Calculated properties

In$_2$Te [C2/m] was studied in HSE06, where its computed energy gap equals 0.00 eV.

Within HSE06, rock-salt vanadium(III) nitride [Fm$\bar{3}$m] (at a pressure of 12 GPa) is found to have a computed energy gap of 0.00 eV. In the lab, VN (NaCl type, Fm-3m) at ambient pressure shows a band gap of 0 eV (a metal, no gap).

Ag2AlInSTe3 [P1] was studied in HSE06, where its computed energy gap equals 1.58 eV.

Within PBEsol, the InMg$_3$Pd (110) surface [C2/m] (thickness t = 8.3 Å) is found to have a computed energy gap of 0.00 eV.

Within r2SCAN, Rb2AgAuSe2 [P-6m2] is found to have a computed energy gap of 0.00 eV.

Within HSE06, BrCuS$_2$ [P2$_1$/c] is found to have a computed energy gap of 1.70 eV.

CaMnO$_8$P$_2$ [P$\bar{3}$] was studied in HSE06, where its computed energy gap equals 3.26 eV.

Within PBEsol+DMFT, HfO$_4$V [I$\bar{4}$m2] is found to have a computed energy gap of 0.00 eV.

La2Te3 [Fddd] was studied in r2SCAN+rVV10, where its computed energy gap equals 1.44 eV. Measurements on La2Te3 (I-43d) find a band gap of 1.4 eV.

Within r2SCANh, Ge$_5$O$_{24}$SZn$_{12}$ [P1] is found to have a computed energy gap of 2.78 eV.

CaMoO$_6$Y$_2$ [P1] was studied in HSE06, where its computed energy gap equals 2.03 eV.

InNa$_2$NpS$_4$ [P2/m] was studied in HSE06, where its computed energy gap equals 0.95 eV.

Within HSE06, CdCsTe$_3$Tm [Cmcm] (based on the r²SCAN-rVV10 crystal structure) (remark: 4f levels left out) is found to have a computed energy gap of 2.17 eV. As measured, it has a band gap of 2.01 eV (orthorhombic).

Within evGW0@PBEsol, TlCdPCl6 [P312] is found to have a computed energy gap of 4.10 eV.

Within HSEsol, Be$_2$MgSe$_3$ [Cmc2$_1$] is found to have a computed energy gap of 4.28 eV.

Sr3MnN4 [P1] was studied in HSE06, where its computed energy gap equals 0.85 eV.

Within HISS+SOC, Mo$_2$Ta$_3$V [P4/mmm] is found to have a computed energy gap of 0.00 eV.

Within r2SCAN+U, La2ScTiO6 [P21/c] is found to have a computed energy gap of 1.23 eV.

Within HISS, Al$_3$Y$_4$Zn [P4/mmm] is found to have a computed energy gap of 0.00 eV.

Within HSE06, AlO$_6$TaZr [P321] is found to have a computed energy gap of 5.43 eV.

ordered In$_{0.5}$Al$_{0.5}$P$_{0.5}$As$_{0.5}$ [R3m] (at a pressure of 3 GPa) was studied in LDA (VWN), where its computed energy gap equals 1.23 eV.

Within HSE06, Mn$_4$NbW [P$\bar{3}$m1] (ε$_{biax}$ = +3% in the (0001) plane) is found to have a computed energy gap of 0.00 eV.

O$_8$SnTi$_3$ [P2] was studied in r2SCANh, where its computed energy gap equals 3.77 eV.

Within r2SCAN+rVV10, BiAsTe3 [P21/m] is found to have a computed energy gap of 0.66 eV.